Simulation summary

rhombohedral Sn3TeS8 in R-3m / HSE06 + SOC / intrinsic S_aa(600 K) -186 μV K⁻¹ / intrinsic S_aa(900 K) -138 μV K⁻¹ / thermoelectric power of the undoped crystal parallel to the c axis at 600 K -558 μV K⁻¹ / thermoelectric power of the undoped crystal parallel to the c axis at 900 K -390 μV K⁻¹
tetragonal Zr2Ni2GaBi in I-42d / r²SCAN + SOC (remark: The undoped crystal's own electrons and holes change the coefficient by 10 μV/K or more up to 10¹⁹ per cm³ at 600 K and up to 10²⁰ at 900 K, and the second set's often at heavier doping and lower temperature too. Those values, of which some even have their sign reversed, hang on the gap, and on giving electrons and holes the same relaxation time. HSE06 gives these bands a gap of 0.60 eV) / intrinsic S_aa(300 K) -400 μV K⁻¹ / intrinsic S_aa(600 K) -220 μV K⁻¹ / intrinsic S_aa(900 K) -204 μV K⁻¹ / thermoelectric power of the undoped crystal parallel to the c axis at 300 K -137 μV K⁻¹ / thermoelectric power of the undoped crystal parallel to the c axis at 600 K -186 μV K⁻¹ / thermoelectric power of the undoped crystal parallel to the c axis at 900 K -196 μV K⁻¹